Calculated properties

Crystal & Symmetry & Case & Functional & Remark & Result \\
\hline
Sc6O2N & #148 & - & r2SCAN & - & calculated bandgap 0.0 eV \\
Mg2TiCl6 & #162 & temperature: 300, grain: 20 & r2SCAN+U+rVV10 & without scattering by spins & r2SCAN+U Boltzmann-transport lattice thermal conductivity κ_l along the highest-κ direction at room temperature 8.41 W m-1 K-1; orientation-averaged κ_ph at room temperature with all elements monoisotopic (Boltzmann transport, r2SCAN with a Hubbard U correction) 6.18 W m-1 K-1; κ_L along a at room temperature (BTE, r2SCAN+U) 8.41 W m-1 K-1; lattice thermal conductivity along the b axis at room temperature (BTE, r2SCAN+U) 8.41 W m-1 K-1; phonon thermal conductivity in the c direction at room temperature from the BTE with r2SCAN+U force constants 1.37 W m-1 K-1 \\
Cs2ZnSiTe4 & #121 & - & HLE17 & - & reciprocal of the direction-averaged inverse hole effective mass 0.842 m_e \\
Fr2NaInBr6 & #225 & - & r2SCAN+rVV10 & - & average Bader charge of Fr 0.87 e; average Bader charge of Na 0.87 e; average Bader charge of In 1.56 e; average Bader charge of Br -0.70 e \\